Formula, Space group, Method, Remark, Result
AlIn2Au8, "Immm, no. 71", r²SCAN, -, volume-specific absorption cross-section σ_abs/V of a small sphere in H₂O (400–700 nm) 17 μm²/μm³; volume-specific absorption cross-section σ_abs/V of a small sphere in H₂O (700–1350 nm) 3.4 μm²/μm³
amorphous silica covered by magnesium, -, r2SCAN with HSE06 band edges, a learned potential made the glass; doubtful, hole Schottky barrier 5.874 eV